Calculated properties

With Boltzmann transport with scattering in proportion to the density of states (r2SCAN's bands fitted to HSE06's, with spin-orbit coupling), we obtain for Ba3W2O9 (R-3c) (temperature: 900, bands: hse06, doping: 19) a Seebeck coefficient at 900 K and an electron concentration of 10¹⁹ cm⁻³ (scattering rate proportional to the DOS) of -592 μV/K and a thermopower at 900 K for 10¹⁹ cm⁻³ hole doping with a scattering rate proportional to the density of states of 549 μV/K.